DFT results

With MACE-MPA-0 (machine-learned potential), we obtain for monoclinic Ru2TiMoSi4 in Pm, No. 6 (remark: without LO-TO splitting) a maximum zone-center phonon frequency (no LO-TO splitting) of 390 cm⁻¹. With HSE06 hybrid DFT, we obtain for orthorhombic CsCuNiF5 in Imma, No. 74 a highest Ni on-site moment magnitude within atom-centered spheres of 1.76 μB and a highest Cu on-site moment magnitude within atom-centered spheres of 0.78 μB. Calculations on tetragonal AgReO2F4 in P-42_1m, No. 113 with r2SCAN+rVV10 yield a cell volume per atom of 14.6 A^3/atom. With r2SCAN meta-GGA, we obtain for orthorhombic YAgHfS4 in Imma, No. 74 an E above hull of 0.0 meV per atom, a cohesive energy of 5.28 eV atom⁻¹, a calculated density of 5.10 g/cm^3 and a DFT+SOC formation energy of -1.678 eV atom⁻¹.